crystal, symmetry, method, E_f [eV/atom]
TiO(OH)₂ (titanyl hydroxide), "Cm, #8", r²SCAN+rVV10, -2.17
AlGaP₂, "R3m, #160", r2SCAN, -0.63
CoFeMn₂Sb₄, "P2/m, #10", PBE, -0.04
Cu₄MnTe₄, "I4̄2m, #121", r2SCAN, -0.18
AuRb₂Sn, "I4̄2m, #121", r2SCAN, -0.28
Li₂O₁₂Sr₂W₃, "P1, #1", HSE06, -2.50
Cu3Zn2S5, P63/mmc, r2SCAN, -0.54
Ge₂RaRh₂, "I4/mmm, #139", r2SCAN, -0.75
CaNiSi, "Pnma, #62", r2SCAN, -0.51
As₂BaCe, "P6₃/mmc, #194", r²SCAN+rVV10, -1.48
BaGaSn₂Zn, "I4̄m2, #119", r2SCAN, -0.43
Li3Pd2Bi2, R3m, r2SCAN, -0.51